First-principles data

When La6As3P (Cm) is calculated with HSE06, the unit cell volume is 667.2 Å³ and the number of formula units Z is 2.
We ran SevenNet-0 (machine-learned potential) on monoclinic Zn₃Mg₃GeSe₈ (C2/m, #12) and found that its unit-cell volume (Z = 2) is 638.1 Å³.
When rhombohedral Cu₂MgO₄ (copper magnesium oxide) (R-3m, #166) is calculated with r2SCAN+rVV10, the volume of the conventional unit cell (hexagonal axes, Z = 3) is 201.2 Å³.
When hexagonal BaAl₂Ga₂O₇ (barium aluminum gallium oxide) (P6₃/m, #176) is calculated with r2SCAN+rVV10+SOC, the conventional cell volume is 291.4 Å³ and the number of formula units Z is 2.
We ran HSEsol on orthorhombic Na₂AuAs (sodium gold arsenide) (Cmcm, #63) and found that its unit cell volume (Z = 4) is 354.6 Å³ and its volume per atom is 22.16 Å³.
When orthorhombic Ba₂MoN₂ (barium molybdenum nitride) (Ibam, #72) is calculated with r2SCAN, the cell volume (20 atoms) is 499.2 Å³.
We ran r2SCAN on tetragonal neodymium vanadate (NdVO₄) (I4₁/amd, #141) and found that its volume of the conventional unit cell (Z = 4) is 348.7 Å³.
When trigonal MgCdCu₂O₄ (magnesium cadmium copper oxide) (P3m1, #156) is calculated with SevenNet-0 (machine-learned potential), the cell volume V is 100.9 Å³ and the number of formula units Z is 1.
When Sc4V3FeO12 (P-1) is calculated with PBEsol (remark: doubtful), the conventional cell volume is 193.8 Å³ and the number of atoms in the cell is 20.
When tetragonal TiMnFe₂ intermetallic (P4/mmm, #123) is calculated with r2SCAN, the cell volume (4 atoms) is 52.76 Å³.
We ran PET-OMat-S (machine-learned potential) on Au6ZnCu (P4/mmm) and found that its volume of the unit cell is 134.4 Å³ and its number of formula units Z is 1.
We ran LDA on monoclinic Sn₅SbAs₆ (Cm, #8) and found that its unit-cell volume (Z = 2) is 577.0 Å³.
We ran PBEsol on monoclinic MgZnBi₄O₁₂ (magnesium zinc bismuth oxide) (Pm, #6) and found that its conventional cell volume is 240.3 Å³ and its number of formula units Z is 1.
We ran MACE-MPA-0 (machine-learned potential) on rhombohedral Al₄NAs₂Sb (R3m, #160) and found that its unit cell volume (hexagonal axes) is 511.1 Å³ and its number of formula units Z is 3.
When trigonal Zn₄SeTe₃ (P3m1, #156) is calculated with Stillinger-Weber (force field), the volume of the conventional unit cell is 215.3 Å³, the number of formula units Z is 1 and the volume per atom is 26.92 Å³.
We ran rVV10 on monoclinic ordered Sn₀.₅Ge₀.₅Sb₂S₄ (C2/m, #12) and found that its volume of the conventional unit cell is 691.7 Å³ and its number of atoms in the cell is 28.
We ran r2SCAN+rVV10 on orthorhombic HgBrCl (Cmc2₁, #36) and found that its cell volume V (12 atoms) is 354.0 Å³.
We ran r2SCAN on tetragonal LaNi₂Si₂ (lanthanum nickel silicide) (I4/mmm, #139) and found that its cell volume V (Z = 2) is 162.5 Å³ and its volume per atom is 16.25 Å³.
We ran EAM (force field) on monoclinic CoPd₃Ni₂ intermetallic (C2/m, #12) and found that its volume of the unit cell (12 atoms) is 158.4 Å³ and its volume per atom is 13.20 Å³.
When PbCrO4 (P21/c) is calculated with r2SCAN, the volume of the conventional unit cell is 352.1 Å³ and the number of formula units Z is 4.
When B3 zinc oxide is calculated with PBEsol, the conventional cell volume is 94.74 Å³ and the number of formula units Z is 4.
When trigonal MgBaAsH (P3m1, #156) is calculated with PBEsol, the conventional cell volume is 85.44 Å³ and the number of formula units Z is 1.
We ran r2SCAN on monoclinic BiBa₂PO₂Te₃ (Cm, #8) and found that its volume of the unit cell (Z = 2) is 525.0 Å³.
When tetragonal Nb₄P₅ (niobium phosphide) (I4/m, #87) is calculated with r2SCAN, the cell volume is 308.5 Å³, the number of atoms in the cell is 18 and the volume per atom is 17.14 Å³.